Simulation summary

europium gadolinium selenide EuGdSe2 (R-3m, no. 166) / r2SCAN+rVV10 / Gd NQCC (absolute value): 9.47 MHz / maximum gadolinium nuclear quadrupole resonance (NQR) frequency: 4.73 MHz / principal component of the electric field gradient at the selenium site: -0.08 ×10²¹ V/m² / asymmetry parameter of the electric field gradient at Se: 0.00